Simulation summary

Calculations on Ca2PdO4 (Pbam) (at 600 K) with r²SCAN yield a lattice thermal conductivity within one 100 nm grain (a) of 3.3 W/(m K), a lattice thermal conductivity within one 100 nm grain (b) of 3.4 W/(m K) and a lattice thermal conductivity within one 100 nm grain (c) of 9.3 W/(m K). With r²SCAN, we obtain for beta-FeB (Pnma) a rms displacement along one axis at 0 K (Fe) of 0.037 Å and a rms displacement along one axis at 0 K (B) of 0.054 Å. With r2SCAN+rVV10, we obtain for Ba3SbBO3 (P63/mmc) a rms displacement at 298 K (Ba, c) of 0.104 Å, a rms displacement at 298 K (Ba, perpendicular to c) of 0.098 Å, a rms displacement at 298 K (Sb, c) of 0.097 Å, a rms displacement at 298 K (Sb, perpendicular to c) of 0.104 Å, a rms displacement at 298 K (B, c) of 0.103 Å and a rms displacement at 298 K (B, perpendicular to c) of 0.079 Å. Calculations on PtCo7 (Fm-3m) with r²SCAN yield a net moment of 1.73 μB per atom. With r²SCAN, we obtain for ordered K1.5Na0.5NpO3 (C2/c) a net moment of 0.00 μB per atom. With r2SCAN+rVV10 shifted to the HSE06 gap, we obtain for K2NaPaTe4 (P2/m) a calculated onset above band gap of 0.23 eV, an onset of direct absorption at 10 per μm of 2.09 eV, a direct absorption at 589 nm of 11 per μm and an efficiency of an ideal solar cell 0.5 μm thick by direct absorption of 21.9 %. Calculations on GaAgPtPd (I4/mmm) with GGA-PBEsol yield a lowest optical phonon at the zone centre (negative if imaginary) of 82.55 cm⁻¹. With r²SCAN, we obtain for Ir2Mg2Si (P4/mbm) a states at the Fermi level of 0.44 per eV per atom.